Calculations on Sr2HfPd3Sb4 (P-4m2, No. 115) with r²SCAN yield a lightness (L*) of 68, a CIELAB a* of 3, a CIELAB yellow-blue coordinate b* of -1 and a chroma (C*ab) of 3.
Calculations on ordered Cs0.5K0.5HgSb (P-3m1, No. 164) with r2SCAN+rVV10 yield a lightness (L*) of 69, a CIELAB a* of -1, a CIELAB yellow-blue coordinate b* of -4 and a chroma (C*ab) of 4.
Calculations on La2NbRh4As3 (P-4m2, No. 115) with r²SCAN yield a lightness (L*) of 74, a CIELAB a* of 0.00, a CIELAB yellow-blue coordinate b* of -1 and a chroma (C*ab) of 1.
Calculations on Sc3AsP2 (P-3m1, No. 164) with r²SCAN yield a lightness (L*) of 71, a CIELAB a* of -2, a CIELAB yellow-blue coordinate b* of 2 and a chroma (C*ab) of 3.
Calculations on Zr10RhSnSb4 (I422) with r²SCAN yield a lightness (L*) of 73, a CIELAB a* of 4, a CIELAB yellow-blue coordinate b* of 6 and a chroma (C*ab) of 7.
Calculations on Ba2Ag3SnSb4 (P-4m2, No. 115) with r2SCAN+rVV10 yield a lightness (L*) of 75, a CIELAB a* of -1, a CIELAB yellow-blue coordinate b* of -2 and a chroma (C*ab) of 2.
With r2SCAN+rVV10, we obtain for SrPt2SnBi (P21/m) a lightness (L*) of 79, a CIELAB a* of 0.00, a CIELAB yellow-blue coordinate b* of 11 and a chroma (C*ab) of 11.
Calculations on Y3Pt3Al (Cmcm) with r²SCAN yield a lightness (L*) of 80, a CIELAB a* of -4, a CIELAB yellow-blue coordinate b* of 14 and a chroma (C*ab) of 14.
With r²SCAN, we obtain for PaCo2Ni (P4/mmm, No. 123) a lightness (L*) of 78, a CIELAB a* of 0.00, a CIELAB yellow-blue coordinate b* of -3 and a chroma (C*ab) of 3.
Calculations on Ca3LaPt8 (R3m, No. 160) with r²SCAN yield a lightness (L*) of 80, a CIELAB a* of 0.00, a CIELAB yellow-blue coordinate b* of 6 and a chroma (C*ab) of 6.
Calculations on Cr2CoB2 (Immm, No. 71) with r²SCAN yield a lightness (L*) of 82, a CIELAB a* of -1, a CIELAB yellow-blue coordinate b* of 7 and a chroma (C*ab) of 7.
With r²SCAN, we obtain for Y2ScAlC (P4/mmm, No. 123) a lightness (L*) of 75, a CIELAB a* of 2, a CIELAB yellow-blue coordinate b* of -5 and a chroma (C*ab) of 5.
With r²SCAN, we obtain for Ta3Nb4 (I4/mmm, No. 139) a lightness (L*) of 74, a CIELAB a* of 3, a CIELAB yellow-blue coordinate b* of -4 and a chroma (C*ab) of 5.
With r2SCAN+rVV10, we obtain for Ag4Sn2Se5 (R-3m, No. 166) a lightness (L*) of 71, a CIELAB a* of -4, a CIELAB yellow-blue coordinate b* of -4 and a chroma (C*ab) of 5.
With r2SCAN+rVV10, we obtain for GaSnSe3 (Cmc21, No. 36) a lightness (L*) of 64, a CIELAB a* of 4, a CIELAB yellow-blue coordinate b* of 1 and a chroma (C*ab) of 4.
Calculations on Sr5LaSe6 (C2/m) with r2SCAN+rVV10 yield a lightness (L*) of 41, a CIELAB a* of -1, a CIELAB yellow-blue coordinate b* of -8 and a chroma (C*ab) of 8.